Q: What does r²SCAN give for Sr2AlRuO6 (Fm-3m)?
A: The E_hull is 0.0 meV/atom, the cohesive energy of the solid is 5.67 eV atom⁻¹ and the density is 5.82 g/cm^3.

Task: estimate the r²SCAN result for Sr2NpO2N2 (I4/mmm).
Answer: E_hull 2 meV/atom, cohesive energy of the solid 5.57 eV atom⁻¹, density 6.92 g/cm^3 and spin-orbit-corrected formation energy per atom -2.289 eV atom⁻¹

Task: estimate the r2SCAN+U result for CuGeTeO6 (C2/c).
Answer: E_hull 31 meV/atom, density 6.15 g/cm^3 and spin-orbit-corrected formation energy per atom -1.283 eV atom⁻¹

Task: estimate the r²SCAN result for CsRbUO4 (I4mm).
Answer: E_hull 5 meV/atom, cohesive energy of the solid 5.44 eV atom⁻¹, density 6.18 g/cm^3 and spin-orbit-corrected formation energy per atom -2.866 eV atom⁻¹

Q: What does r2SCAN+rVV10 give for CuTe2Br (P2_1/c)?
A: The E_hull is 0.0 meV/atom, the cohesive energy of the solid is 2.89 eV atom⁻¹, the density is 5.74 g/cm^3 and the spin-orbit-corrected formation energy per atom is -0.236 eV atom⁻¹.

Task: estimate the r2SCAN+rVV10 result for C13H20O5 (P2_1).
Answer: E_hull 170 meV/atom, cohesive energy of the solid 4.58 eV atom⁻¹ and density 1.41 g/cm^3

Q: What does r2SCAN+rVV10 give for NaCaScCl6 (P-31c)?
A: The E_hull is 1 meV/atom, the cohesive energy of the solid is 4.25 eV atom⁻¹ and the density is 2.31 g/cm^3.

Q: What does r²SCAN give for Bi2B8O15 (P21)?
A: The E_hull is 10 meV/atom, the cohesive energy of the solid is 6.21 eV atom⁻¹, the density is 4.10 g/cm^3 and the spin-orbit-corrected formation energy per atom is -2.305 eV atom⁻¹.

Experimentally, YBiTe3 (Bi2Te2S type, R-3m) has a density of 6.7 g/cm³ (X-ray density).
Q: What does r2SCAN+rVV10 give for YBiTe3 (P2_1/m)?
A: The E_hull is 32 meV/atom, the cohesive energy of the solid is 3.82 eV atom⁻¹, the density is 6.29 g/cm^3 and the spin-orbit-corrected formation energy per atom is -0.897 eV atom⁻¹.

Q: What does r²SCAN give for K4Ge2O[B4O8(OH)]2 (C2/c)?
A: The E_hull is 0.0 meV/atom, the cohesive energy of the solid is 5.73 eV atom⁻¹ and the density is 2.81 g/cm^3.

Task: estimate the r2SCAN+rVV10 result for C13H22N2O (P-1).
Answer: E_hull 78 meV/atom, cohesive energy of the solid 4.52 eV atom⁻¹ and density 1.28 g/cm^3

Q: What does r2SCAN+U give for V4O5F7 (P2_1)?
A: The E_hull is 11 meV/atom and the density is 3.52 g/cm^3.

Q: What does r2SCAN+rVV10 give for Cs2PbBr6 (Fm-3m)?
A: The E_hull is 2 meV/atom, the cohesive energy of the solid is 2.82 eV atom⁻¹, the density is 4.94 g/cm^3 and the spin-orbit-corrected formation energy per atom is -1.297 eV atom⁻¹.

Q: What does r²SCAN give for Na4TaNb3N8 (R-3m)?
A: The E_hull is 10 meV/atom, the cohesive energy of the solid is 5.38 eV atom⁻¹, the density is 5.79 g/cm^3, the spin-orbit-corrected formation energy per atom is -1.017 eV atom⁻¹ and the E_coh (SOC) is 5.34 eV atom⁻¹.

Task: estimate the r2SCAN+rVV10 result for C13H12Cl2N4OS (P-1).
Answer: E_hull 348 meV/atom, cohesive energy of the solid 4.78 eV atom⁻¹ and density 1.66 g/cm^3

Q: What does r2SCAN+rVV10 give for TlCdIBr2 (P2_1/m)?
A: The E_hull is 58 meV/atom, the cohesive energy of the solid is 2.49 eV atom⁻¹, the density is 5.78 g/cm^3 and the spin-orbit-corrected formation energy per atom is -0.831 eV atom⁻¹.

Q: What does r²SCAN give for Cs4SrPu3O12 (Im-3m)?
A: The E_hull is 34 meV/atom, the cohesive energy of the solid is 5.01 eV atom⁻¹, the density is 7.42 g/cm^3 and the spin-orbit-corrected formation energy per atom is -2.655 eV atom⁻¹.

Task: estimate the r2SCAN+rVV10 result for Rb2SrZn2S4 (C2/m).
Answer: E_hull 22 meV/atom, cohesive energy of the solid 3.61 eV atom⁻¹ and density 3.68 g/cm^3

Experiment gives LiNbO3 (trigonal 3m, R3c) a density of 4.64 g/cm³ (single crystal).
Q: What does r²SCAN give for LiNbO3 (P4mm)?
A: The E_hull is 86 meV/atom, the cohesive energy of the solid is 6.02 eV atom⁻¹ and the density is 3.91 g/cm^3.

Task: estimate the r2SCAN+rVV10 result for RbTl2ErBr6 (R3) (remark: 4f levels left out).
Answer: E_hull 38 meV/atom, density 5.07 g/cm^3 and spin-orbit-corrected formation energy per atom -1.584 eV atom⁻¹

Task: estimate the r²SCAN result for CuAuAl2S4 (I-42m).
Answer: E_hull 99 meV/atom, cohesive energy of the solid 4.10 eV atom⁻¹, density 4.71 g/cm^3 and spin-orbit-corrected formation energy per atom -0.811 eV atom⁻¹

Experiment gives LiIO3 (P63) a density of 4.49 g/cm³ and a formation enthalpy of -120.31 kcal/mol, or -1.0434 eV/atom (298 K).
Task: estimate the r²SCAN result for hexagonal LiIO3.
Answer: E_hull 0.0 meV/atom, cohesive energy of the solid 3.27 eV atom⁻¹, density 4.52 g/cm^3 and spin-orbit-corrected formation energy per atom -0.986 eV atom⁻¹

Q: What does r2SCAN+rVV10 give for C12H8N2O4Pd (P21/c)?
A: The E_hull is 230 meV/atom, the cohesive energy of the solid is 5.34 eV atom⁻¹ and the density is 2.24 g/cm^3.

Task: estimate the r2SCAN+rVV10 result for BaHfS3 (C2/m).
Answer: E_hull 51 meV/atom, cohesive energy of the solid 5.74 eV atom⁻¹, density 5.43 g/cm^3 and spin-orbit-corrected formation energy per atom -2.112 eV atom⁻¹